Calculated properties

## LiNbO3-type lithium tantalate
DFT (LDA) results
unit-cell volume (hexagonal axes): 306.4 Å³
number of atoms in the cell: 30

## Al₂InGaN₄ [Amm2, no. 38]
r2SCAN+D3(BJ)-ATM results
unit cell volume: 188.5 Å³
number of formula units Z: 2
volume per atom: 11.78 Å³

## Ga2In3P5 [Imm2]
MACE-MPA-0 (machine-learned potential) results
unit cell volume: 486.7 Å³
number of formula units Z: 2

## Zr₄C₃N [Pm3̄m, no. 221]
SevenNet-l3i5 (machine-learned potential) results
volume of the unit cell: 103.8 Å³
number of atoms in the cell: 8